Simulation summary

| crystal | space group | theory | remark | result |
|---|---|---|---|---|
| Na2OsO4 | P-62m | DFT (r2SCAN) | - | unit cell volume (Z = 3) 246.5 Å³ |
| CoFe2Se4 | C2/m | vdW-DF2 | doubtful | unit cell volume 261.6 Å³; number of formula units Z 2; volume per atom 18.69 Å³ |
| TiSiO4 | Cmmm | MACE-MPA-0+D3(BJ) (machine-learned potential) | - | unit cell volume 109.2 Å³; number of formula units Z 2 |
| C16H15NO3 | P-1 | r2SCAN+rVV10 | - | unit cell volume (70 atoms) 647.5 Å³ |